DFT results

Calculations on HgCdP₂S₆ (space group No. 163) with HSE yield a calculated smallest direct gap of 2.64 eV.
Calculations on MgGe2As2S2 (space group P-3m1) with r2SCAN+rVV10 yield a magnetization M of 0.0 μB/atom.
Calculations on a freestanding sheet of CuNi₂I₆ (space group No. 12) (1 layer) with WC (remark: not the ground state; doubtful: it includes the strain energy of another functional's geometry) yield a cleavage energy of 0.0 J m-2.
Calculations on a freestanding sheet of CdPbO₂ (space group No. 99) (4 layers) with rev-vdW-DF2 yield a cleavage energy of 0.4 J m-2.